Laboratory data

compound	unit cell volume (experimental)
BaNi2(PO4)2 (R-3, hexagonal axes, 39 atoms per cell, 4.2 K)	465.2 Å³, or 11.93 Å³ per atom
V3Ge (Cr3Si type, Pm-3n, Z = 2)	109.4 Å³, or 13.68 Å³ per atom